{"compound": "PdHfSe2", "space_group": "P2_1/c", "method": "r2SCAN+rVV10", "number of electrons in occupied 4d states per Pd atom": 9.1, "barycentre of the filled part of the Pd 4d band referenced to the valence band edge E_v [eV]": -3.34, "number of electrons in occupied 5d states per Hf atom": 2.8, "number of electrons in occupied 4p states per Se atom": 4.5, "barycentre of the filled part of the Se 4p band referenced to the valence band edge E_v [eV]": -3.28}
{"compound": "Rb4CuCd3F12", "space_group": "I4/mmm", "method": "r2SCAN+U", "E_form [eV atom⁻¹]": -2.63}
{"compound": "Ag2InGaTe2Se2", "space_group": "C2", "method": "r2SCAN+rVV10", "average on-site IFC (Ag) [N/m]": 49, "average on-site IFC (In) [N/m]": 125, "average on-site IFC (Ga) [N/m]": 136, "average on-site IFC (Te) [N/m]": 122, "average on-site IFC (Se) [N/m]": 116}
{"compound": "Hf2FeCo3", "space_group": "R-3m", "method": "r2SCAN meta-GGA", "logarithmic volume derivative of the magnetic moment": 1.37, "hydrostatic bulk modulus [GPa]": 173}
{"compound": "Cs2LiTiF6", "space_group": "C2/m", "method": "r2SCAN+U", "total magnetic moment per atom [μB per atom]": 0.10}
{"compound": "AgAuS2", "space_group": "C2/m", "method": "r2SCAN+rVV10", "root-mean-square displacement of Ag along one axis at 0 K [angstrom]": 0.053, "root-mean-square displacement of Au along one axis at 0 K [angstrom]": 0.035, "root-mean-square displacement of S along one axis at 0 K [angstrom]": 0.052}
{"compound": "Hg0.125Zn0.375Cd0.5S0.4375Se0.5625/Hg0.1875Mg0.8125S0.75Te0.25 heterojunction, coherently strained to (001)-oriented InP", "method": "HSE06 + SOC", "conduction-band offset (Hg0.1875Mg0.8125S0.75Te0.25 minus Hg0.125Zn0.375Cd0.5S0.4375Se0.5625) [eV]": 0.563, "valence-band offset (Hg0.125Zn0.375Cd0.5S0.4375Se0.5625 minus Hg0.1875Mg0.8125S0.75Te0.25) [eV]": 0.001, "calculated bandgap of Hg0.125Zn0.375Cd0.5S0.4375Se0.5625 [eV]": 1.623, "calculated bandgap of Hg0.1875Mg0.8125S0.75Te0.25 [eV]": 2.188}
{"compound": "LiInZrBr6", "space_group": "P-31c", "method": "r2SCAN+rVV10 shifted to the HSE06 gap", "calculated absorption threshold measured from the band-gap energy [eV]": 0.36, "lowest photon energy with direct absorption coefficient α_dir ≥ 10 μm⁻¹ [eV]": 2.61, "linear absorption coefficient (direct transitions, 589 nm) [per μm]": 0.00, "photovoltaic efficiency limit of a 0.5 μm film from direct optical transitions [%]": 11.3}
{"compound": "Pt9Cu2Ag", "space_group": "P4/mmm", "method": "r2SCAN meta-GGA", "average interband contribution to Im(ε) in the 800–2500 nm range": 62}
{"compound": "CuCo2IO6", "space_group": "R3", "method": "HSE06 hybrid DFT", "calculated E_gap [eV]": 0.00}
{"compound": "half-Heusler titanium cobalt antimonide", "space_group": "F-43m", "method": "HSE06+D3", "compression modulus [GPa]": 183}
{"compound": "SrCa2TeO6", "space_group": "R-3", "method": "r2SCAN meta-GGA", "magnitude of the Ca quadrupole coupling constant [MHz]": 3.40, "highest-frequency Ca NQR line [MHz]": 0.729, "electric field gradient V_zz at Te [×10²¹ V/m²]": -1.89, "asymmetry parameter of the electric field gradient at Te": 0.00, "electric field gradient V_zz at O [×10²¹ V/m²]": 10.3, "asymmetry parameter of the electric field gradient at O": 0.18}
{"compound": "YAgSeS", "space_group": "P2_1", "method": "r2SCAN meta-GGA", "peak center of the strongest Raman line [cm⁻¹]": 172, "% of total integrated Raman intensity in the dominant peak": 12, "scattering efficiency of the strongest Raman-active phonon [×10⁻⁹ per cm per sr]": 200, "sum of the scattering efficiencies of all Raman lines [×10⁻⁹ per cm per sr]": 1800, "isotropic average of the electronic dielectric tensor": 7.40}
{"compound": "C18H14N2", "space_group": "Pc", "method": "HSE06 hybrid DFT", "calculated E_gap [eV]": 3.80}
{"compound": "Sc5AuCu4", "space_group": "P4/mmm", "method": "DFT (PBEsol)", "remark": "without LO-TO splitting", "highest optical phonon frequency at Γ [cm⁻¹]": 249}
{"compound": "CdAlSbS", "space_group": "Pca2_1", "method": "r2SCAN+rVV10", "compression modulus [GPa]": 56}
{"compound": "Fr4PoSe", "space_group": "P4/mmm", "method": "r2SCAN+rVV10", "valence-band separation E_v1 − E_v2 [eV]": 0.00}
{"compound": "NaNi2H3S2O10", "space_group": "C2/m", "method": "r2SCAN+U", "effective DOS N_v (T = 300 K) [cm⁻³]": 1.3e+20, "ΔE to next VB (same spin) [eV]": 0.46, "depth of the opposite-spin valence-band top below the VBM [eV]": 0.55}
{"compound": "Nb3WNi4Ge4", "space_group": "Pm", "method": "SevenNet-0 (machine-learned potential)", "elastic Debye temperature θ_D [K]": 287.9}
{"compound": "GaN (gallium nitride)", "space_group": "P6_3mc", "system": "vacancy-assisted diffusion of substitutional Be on Ga sites, wurtzite, q = -4", "method": "HSE06 hybrid DFT", "remark": "The guest and the vacancy have formal charges of one sign, so they may repel, and be kept together only by the definition", "energy barrier for migration within the (0 0 1) plane [eV]": 2.02, "energy at the top of the highest solute-atom jump [eV]": 2.02}
{"compound": "alpha-arsenic telluride", "method": "r2SCAN+rVV10", "average on-site IFC (As) [N/m]": 85, "average on-site IFC (Te) [N/m]": 81}
{"compound": "AgCuI2Br6", "space_group": "P-1", "method": "HSE06 hybrid DFT", "calculated min. direct gap [eV]": 0.69}
{"compound": "RaPtCl5", "space_group": "C2/c", "method": "r2SCAN+rVV10", "electron effective mass along c [m_e]": 0.040, "electron m* (∥ b) [m_e]": 7.7}
{"compound": "K2Sn(OH)6 (potassium stannate trihydrate)", "space_group": "R-3", "method": "r2SCAN meta-GGA", "electric field gradient V_zz at O [×10²¹ V/m²]": 10.7, "asymmetry parameter of the electric field gradient at O": 0.83, "magnitude of the O quadrupole coupling constant [MHz]": 6.65, "highest-frequency O NQR line [MHz]": 1.81, "electric field gradient V_zz at H [×10²¹ V/m²]": 3.64, "asymmetry parameter of the electric field gradient at H": 0.04}